Computed values

| compound | symmetry | system | method | remark | result |
|---|---|---|---|---|---|
| orthorhombic Nb5B6 | Cmmm | -2.4% equibiaxial strain in (100), other strain components zero | r²SCAN | - | density of states within about 0.4 eV of the Fermi energy 0.247 states/eV per atom; E(ε) − E(0) 28.45 meV per atom; mean biaxial stress (tension positive) -18.58 GPa |
| monoclinic Ti2PS2 | C2/m | - | HSE06+D3(BJ) | - | density of states within about 0.4 eV of the Fermi energy 0.303 states/eV per atom |
| orthorhombic ordered Hf0.75Ti0.25TaSi | Amm2 | uniaxially strained by -3% along [010] | HSEsol | - | density of states within about 0.4 eV of the Fermi energy 0.354 states/eV per atom |
| orthorhombic Al6Ag6Ti | Immm | - | r²SCAN | - | density of states within about 0.4 eV of the Fermi energy 0.336 states/eV per atom |
| CaHfCu4Al2 | P-6m2 | Mo substituting for Hf, 1 in 4 | HSE | - | density of states within about 0.4 eV of the Fermi energy 0.336 states/eV per atom |
| hexagonal Ti5Si3 | - | - | mBEEF | - | density of states within about 0.4 eV of the Fermi energy 0.644 states/eV per atom |
| monoclinic NbZrSe3Te | Pm | - | HSE12s | - | density of states within about 0.4 eV of the Fermi energy 0.422 states/eV per atom |
| C15 Rh2La | Fd-3m | - | r2SCAN+rVV10 | doubtful: the average over energy may be far from the value at the Fermi level itself, and can even change the other way | density of states within about 0.4 eV of the Fermi energy 0.657 states/eV per atom |
| monoclinic Ga2InSc6S3 | C2/m | - | GGA-PBEsol | - | density of states within about 0.4 eV of the Fermi energy 0.467 states/eV per atom; isotropic shear modulus μ (Hill approximation) 46.53 GPa; isotropic Young's modulus in the Voigt–Reuss–Hill (VRH) scheme 118.4 GPa; ω_max(Γ) of the simulation cell 376.5 cm-1; enthalpy of mixing ΔH_mix from the R-3m end members Sc2InS and Sc2GaS 17.17 meV per atom; Poisson's ratio (Hill) 0.272 |
| orthorhombic IrFeN4 | P2_12_12 | - | OFR2 | - | density of states within about 0.4 eV of the Fermi energy 0.388 states/eV per atom |
| Zr6RhSn | Pm-3 | Cu substituting for Rh, 1 in 4 | AM05 | - | density of states within about 0.4 eV of the Fermi energy 1.088 states/eV per atom |
| rhombohedral In4Pt3 | R-3m | substitutional magnesium impurity at the indium site (7-fold site), site fraction 1/16 | HSE | - | density of states within about 0.4 eV of the Fermi energy 0.336 states/eV per atom |